Simulation summary

* Sc3ZnAl2 (P4/mmm): r²SCAN optical reflectivity R at 450 nm 53 %, optical reflectivity R at 550 nm 58 %, optical reflectivity R at 633 nm 58 %, optical reflectivity R at 650 nm 58 %
* Zn7PtCa2 (P-4m2): r²SCAN optical reflectivity R at 450 nm 66 %, optical reflectivity R at 550 nm 78 %, optical reflectivity R at 633 nm 82 %, optical reflectivity R at 650 nm 82 %
* PtNi2 (Cmcm): r²SCAN optical reflectivity R at 450 nm 69 %, optical reflectivity R at 550 nm 69 %, optical reflectivity R at 633 nm 71 %, optical reflectivity R at 650 nm 71 %
* Ga3Sr2 (Fdd2): r²SCAN optical reflectivity R at 450 nm 54 %, optical reflectivity R at 550 nm 61 %, optical reflectivity R at 633 nm 60 %, optical reflectivity R at 650 nm 60 %
* PaCe2O6 (P-3m1): r²SCAN optical reflectivity R at 450 nm 19 %, optical reflectivity R at 550 nm 17 %, optical reflectivity R at 633 nm 17 %, optical reflectivity R at 650 nm 16 %
* RuTi6As2 (P-62m): r²SCAN optical reflectivity R at 450 nm 48 %, optical reflectivity R at 550 nm 53 %, optical reflectivity R at 633 nm 60 %, optical reflectivity R at 650 nm 60 %
* Al9Ni3La (R32): r²SCAN optical reflectivity R at 450 nm 57 %, optical reflectivity R at 550 nm 56 %, optical reflectivity R at 633 nm 53 %, optical reflectivity R at 650 nm 52 %
* AgCuGe2Te4 (Fmm2): r2SCAN+rVV10 optical reflectivity R at 450 nm 36 %, optical reflectivity R at 550 nm 34 %, optical reflectivity R at 633 nm 35 %, optical reflectivity R at 650 nm 34 %
* La2Ir5Ga2 (R-3m): r²SCAN optical reflectivity R at 450 nm 56 %, optical reflectivity R at 550 nm 60 %, optical reflectivity R at 633 nm 63 %, optical reflectivity R at 650 nm 63 %
* Mg23La6S (Fm-3m): r²SCAN optical reflectivity R at 450 nm 57 %, optical reflectivity R at 550 nm 69 %, optical reflectivity R at 633 nm 72 %, optical reflectivity R at 650 nm 72 %
* Co12Mg2P7 (P-6): r²SCAN optical reflectivity R at 450 nm 48 %, optical reflectivity R at 550 nm 53 %, optical reflectivity R at 633 nm 55 %, optical reflectivity R at 650 nm 55 %
* SnIr2Ti2 (P4/mbm): r²SCAN optical reflectivity R at 450 nm 58 %, optical reflectivity R at 550 nm 59 %, optical reflectivity R at 633 nm 54 %, optical reflectivity R at 650 nm 54 %
* Cu2MgP2 (P-3m1): r²SCAN optical reflectivity R at 450 nm 17 %, optical reflectivity R at 550 nm 48 %, optical reflectivity R at 633 nm 60 %, optical reflectivity R at 650 nm 64 %
* YLa2Si2 (P4/mbm): r²SCAN optical reflectivity R at 450 nm 51 %, optical reflectivity R at 550 nm 51 %, optical reflectivity R at 633 nm 51 %, optical reflectivity R at 650 nm 51 %
* Y2Au4ZnSi3 (P-4m2): r²SCAN optical reflectivity R at 450 nm 49 %, optical reflectivity R at 550 nm 48 %, optical reflectivity R at 633 nm 43 %, optical reflectivity R at 650 nm 43 %
* ScRh4Sn6 (I-42m): r²SCAN optical reflectivity R at 450 nm 50 %, optical reflectivity R at 550 nm 51 %, optical reflectivity R at 633 nm 47 %, optical reflectivity R at 650 nm 46 %
* InZnSr (P63/mmc): r²SCAN optical reflectivity R at 450 nm 31 %, optical reflectivity R at 550 nm 56 %, optical reflectivity R at 633 nm 68 %, optical reflectivity R at 650 nm 69 %
* Ta2ScBa3O9 (P-3m1): r²SCAN optical reflectivity R at 450 nm 9 %, optical reflectivity R at 550 nm 6 %, optical reflectivity R at 633 nm 5 %, optical reflectivity R at 650 nm 5 %
* Ga2MgLa4 (R-3m): r²SCAN optical reflectivity R at 450 nm 62 %, optical reflectivity R at 550 nm 56 %, optical reflectivity R at 633 nm 52 %, optical reflectivity R at 650 nm 53 %
* IrPtZn4Si2 (P-6m2): r²SCAN optical reflectivity R at 450 nm 45 %, optical reflectivity R at 550 nm 44 %, optical reflectivity R at 633 nm 44 %, optical reflectivity R at 650 nm 44 %
* Hf2ScYAs4 (P2/m): r²SCAN optical reflectivity R at 450 nm 39 %, optical reflectivity R at 550 nm 35 %, optical reflectivity R at 633 nm 33 %, optical reflectivity R at 650 nm 32 %
* Pd3GaAs (Pmc21): r²SCAN optical reflectivity R at 450 nm 54 %, optical reflectivity R at 550 nm 55 %, optical reflectivity R at 633 nm 57 %, optical reflectivity R at 650 nm 58 %
* Al2Cu2Zr (P4/nmm): r²SCAN optical reflectivity R at 450 nm 45 %, optical reflectivity R at 550 nm 44 %, optical reflectivity R at 633 nm 45 %, optical reflectivity R at 650 nm 45 %
* Al3In2Au8 (Cmmm): r²SCAN optical reflectivity R at 450 nm 78 %, optical reflectivity R at 550 nm 78 %, optical reflectivity R at 633 nm 80 %, optical reflectivity R at 650 nm 80 %